According to r2SCAN, K₃Na₃(NO₂)Br₅ in P1 has a conventional cell volume of 369.5 Å³ and a number of formula units Z of 1.
According to PET-OMat-S (machine-learned potential), hexagonal MnSb has a conventional cell volume of 80.55 Å³, a number of formula units Z of 2 and a volume per atom of 20.14 Å³.
At the r2SCAN level, Hg₂CdTe₃ in I4/mmm shows a conventional cell volume (12 atoms) of 339.4 Å³ and a volume per atom of 28.28 Å³.
At the PBEsol level, ZrSiO₄ in P3̄m1 shows a conventional cell volume of 269.8 Å³ and a number of formula units Z of 2.
At the MACE-MPA-0+D3(BJ) (machine-learned potential) level, MgZn₂O₃ in Cc shows a conventional cell volume (Z = 4) of 288.9 Å³.
According to GFN1-xTB (tight binding), ScGa₃N₄ in Pm3̄m has a conventional cell volume of 77.79 Å³, a number of formula units Z of 1 and a volume per atom of 9.724 Å³.
According to MS-B86bl, TiGe in Cmcm has a conventional cell volume of 128.4 Å³ and a number of formula units Z of 4.
According to LAK, SrZrP2O8 in P-3m1 has a conventional cell volume of 170.2 Å³ and a number of formula units Z of 1.
According to PBEsol, hexagonal diamond Sn in P63/mmc has a conventional cell volume of 138.5 Å³ and a number of atoms in the cell of 4.
According to MACE-MPA-0 (machine-learned potential), wurtzite GaAs in P6₃mc has a conventional cell volume (4 atoms) of 94.81 Å³.
According to HSE06, Hf₂N₂Po in C2/c has a conventional cell volume (Z = 4) of 381.4 Å³.
According to r2SCAN, Fe₄Co₈Al₃Si in R3̄m has a conventional cell volume (hexagonal axes, Z = 3) of 539.0 Å³.